Q: What does r2SCAN+rVV10 give for Cr₃SiTa₂ in P6₃/mmc?
A: The net moment per formula unit is 0.00 μB.

Q: What does r2SCAN meta-GGA give for Al₅Fe₉La₆ in I4/mcm?
A: The net moment per formula unit is 21.87 μB.